{"compound": "In2Ag2GeSe6", "space_group": "Cc", "system": "conduction electrons", "method": "HSE06 with spin–orbit coupling", "S (600 K, doping 1e+18 cm⁻³) [uV/K]": -376, "S (600 K, doping 1e+19 cm⁻³) [uV/K]": -190, "S (600 K, doping 1e+20 cm⁻³) [uV/K]": -68}
{"compound": "RuTe2", "space_group": "Pa-3", "system": "conduction electrons", "method": "HSE06 with spin–orbit coupling", "S (600 K, doping 1e+18 cm⁻³) [uV/K]": -422, "S (600 K, doping 1e+19 cm⁻³) [uV/K]": -235, "S (600 K, doping 1e+20 cm⁻³) [uV/K]": -85}